First-principles data

Task: estimate the r2SCANh result for Li2MgS2 (space group P3m1, no. 156).
Answer: net moment per formula unit 0.00 μB

Q: What does r2SCAN+rVV10 give for MgHg4Te5 (space group I-4m2, no. 119)?
A: The magnetic moment per formula unit is 0.00 μB.

Q: What does r²SCAN give for Ni4ZnB4 (space group Pmmn, no. 59)?
A: The net magnetic moment per formula unit is 0.00 μB.

Task: estimate the r2SCAN+D4 result for LuH2(BH4) (space group Pban, no. 50).
Answer: net moment per formula unit 0.00 μB

Task: estimate the HSEsol result for Ag16CdIn15Se16S15At (space group P1, no. 1).
Answer: total spin moment per formula unit 0.00 μB

Task: estimate the r²SCAN result for TiCrNi14 (space group P4/mmm, no. 123).
Answer: magnetic moment 4.24 μB per formula unit

Task: estimate the r²SCAN result for TaNiGe (space group F-43m, no. 216).
Answer: net moment per formula unit 0.00 μB

Q: What does DFT-LDA give for Sc3Co2Ga (space group P4/mmm, no. 123)?
A: The net moment is 0.44 μB/formula unit.

Task: estimate the r²SCAN result for Zr3SbH (space group P63/mmc).
Answer: total spin moment per formula unit 0.52 μB

Q: What does r2SCAN+U+rVV10 give for C3H4FeO5 (space group Pc)?
A: The net magnetic moment is 0.00 μB/formula unit.

Task: estimate the r²SCAN result for K2CuMn2(SH)S3 (space group Cm, no. 8).
Answer: total spin moment 0.00 μB per formula unit

Task: estimate the r2SCAN+rVV10 result for Zr5CuSb3 (space group P63/mcm, no. 193).
Answer: net moment per formula unit 0.00 μB

Task: estimate the r²SCAN result for Ba4Bi2O9 (space group P-1, no. 2).
Answer: net magnetic moment 0.00 μB/formula unit

Q: What does r²SCAN give for LiScBe2Ge2 (space group P63/mmc)?
A: The total magnetic moment per formula unit is 0.00 μB.

Q: What does BEEF-vdW give for Mn5Co6Al (space group Cmmm)?
A: The magnetic moment per formula unit is 20.06 μB.

Q: What does r²SCAN give for RhPd4 (space group R-3m)?
A: The net magnetic moment per formula unit is 2.99 μB.

Task: estimate the GGA-PBEsol result for AlCoO3 (space group Pm-3m, no. 221) (remark: another spin order may be lower).
Answer: total magnetic moment 0.79 μB/formula unit

Q: What does r²SCAN give for MoCo3Pt4 (space group I4/mmm, no. 139) (remark: doubtful: two programs disagree under PBEsol; another spin order may be lower)?
A: The magnetic moment per formula unit is 6.86 μB.

Q: What does HSE give for YAgPo2 (space group P3m1, no. 156)?
A: The magnetic moment per formula unit is 0.00 μB.

Task: estimate the r²SCAN result for HfCoIrIn (space group F-43m, no. 216).
Answer: total spin moment 0.00 μB per formula unit

Q: What does r2SCAN0 give for Co2MnSn (space group Fm-3m, no. 225) (remark: in its own antiferromagnetic order)?
A: The magnetic moment per formula unit is 0.00 μB.

Task: estimate the RPBE result for Fe2Co3Ni3 (space group R-3m, no. 166) (remark: another spin order may be lower).
Answer: total spin moment 12.27 μB per formula unit

Q: What does r2SCAN+rVV10 give for CuPO3F·2H2O (space group P21/c)?
A: The magnetic moment per formula unit is 0.00 μB.

Q: What does GGA-PBE give for Bi2FeAlO6 (space group R3, no. 146)?
A: The total magnetic moment is 0.00 μB per formula unit.